First-principles data

Crystal; Symmetry; Case; Functional; Remark; Result
Y₄Zr₃O₁₂; P1̄, No. 2; -; r²SCAN+rVV10; -; ΔE_f -3.90 eV atom⁻¹
Na₂Ba₂UO₂S₄; P1̄, No. 2; vacancy on the O sublattice; DD-RSH-CAM; further charges may be stable; "(0/2+) charge transition level above the VBM 0.60 eV; (0/2+) charge transition level below the CBM 3.06 eV"